Simulation summary

| compound | symmetry | functional | remark | net moment [μB/formula unit] |
|---|---|---|---|---|
| Al₇DyFe₅ | Imm2 | DFT (r2SCAN) | 4f moments left out | 10.51 |
| La2SnSe | I41/amd | r²SCAN+rVV10 | - | 0.00 |